First-principles data

| Formula | Space group | Theory | Result |
|---|---|---|---|
| Mg2AuGa | P21/m | r2SCAN | product of resistivity and electron mean free path along the least favourable axis 17.6 ×10⁻¹⁶ Ω m² |
| Sc5Co4Al | P4/mmm, no. 123 | r2SCAN | product of resistivity and electron mean free path along the least favourable axis 316 ×10⁻¹⁶ Ω m² |
| Cm6ZrO12 | R-3, no. 148 | r2SCAN | product of resistivity and electron mean free path along the least favourable axis 124 ×10⁻¹⁶ Ω m²; spin polarization P of the electric current 100 % |
| La2GaSi | Amm2, no. 38 | r2SCAN | product of resistivity and electron mean free path along the least favourable axis 58.6 ×10⁻¹⁶ Ω m²; spin polarization P of the electric current 71 % |
| Y3Ni2IrIn3 | P-62m, no. 189 | r2SCAN | product of resistivity and electron mean free path along the least favourable axis 17.7 ×10⁻¹⁶ Ω m² |
| Ta2MnPd8 | C2/m, no. 12 | r2SCAN | product of resistivity and electron mean free path along the least favourable axis 26.5 ×10⁻¹⁶ Ω m² |
| MnCrTe4 | P2/m, no. 10 | r2SCAN+rVV10 | product of resistivity and electron mean free path along the least favourable axis 61.9 ×10⁻¹⁶ Ω m² |
| Sc3Hf4Zr | Pmm2, no. 25 | r2SCAN | product of resistivity and electron mean free path along the least favourable axis 26.1 ×10⁻¹⁶ Ω m² |
| Mg6Zn2Ga | Immm | r2SCAN | product of resistivity and electron mean free path along the least favourable axis 15.1 ×10⁻¹⁶ Ω m² |
| Sc5AsS5 | C2/m | r2SCAN | product of resistivity and electron mean free path along the least favourable axis 27.0 ×10⁻¹⁶ Ω m² |
| Y8NTe4S3 | R-3m | r2SCAN | product of resistivity and electron mean free path along the least favourable axis 148 ×10⁻¹⁶ Ω m² |
| TiRh5Zn2 | I4/mmm | r2SCAN | product of resistivity and electron mean free path along the least favourable axis 16.0 ×10⁻¹⁶ Ω m² |
| CaPd5Ga7 | Imm2, no. 44 | r2SCAN | product of resistivity and electron mean free path along the least favourable axis 24.3 ×10⁻¹⁶ Ω m² |
| Tl3Cu2PdBr8 | P-3m1, no. 164 | r2SCAN+U+rVV10 | product of resistivity and electron mean free path along the least favourable axis 704 ×10⁻¹⁶ Ω m²; spin polarization P of the electric current 16 % |
| La3SiSb | Cmmm | r2SCAN+rVV10 | product of resistivity and electron mean free path along the least favourable axis 115 ×10⁻¹⁶ Ω m² |
| Sc2FeNiC | P4/mmm, no. 123 | r2SCAN | product of resistivity and electron mean free path along the least favourable axis 21.3 ×10⁻¹⁶ Ω m² |
| Ba2Pt3Sn5 | Ibam | r2SCAN | product of resistivity and electron mean free path along the least favourable axis 31.3 ×10⁻¹⁶ Ω m² |
| TiCr3Al2C2 | P3m1, no. 156 | r2SCAN | product of resistivity and electron mean free path along the least favourable axis 255 ×10⁻¹⁶ Ω m² |
| Ag2Zn7Ga2 | C2/m, no. 12 | r2SCAN | product of resistivity and electron mean free path along the least favourable axis 14.1 ×10⁻¹⁶ Ω m² |
| Sm2Zn17 | R-3m | r2SCAN | product of resistivity and electron mean free path along the least favourable axis 20.9 ×10⁻¹⁶ Ω m² |
| Y2Rh4Cu2B | I4/mmm, no. 139 | r2SCAN | product of resistivity and electron mean free path along the least favourable axis 33.3 ×10⁻¹⁶ Ω m² |
| La4ScSb5 | I4/mmm | r2SCAN+rVV10 | product of resistivity and electron mean free path along the least favourable axis 157 ×10⁻¹⁶ Ω m² |
| PtAu2Zn6 | Fmmm | r2SCAN | product of resistivity and electron mean free path along the least favourable axis 14.5 ×10⁻¹⁶ Ω m² |
| Ba3Sr | P-6m2, no. 187 | r2SCAN | product of resistivity and electron mean free path along the least favourable axis 116 ×10⁻¹⁶ Ω m² |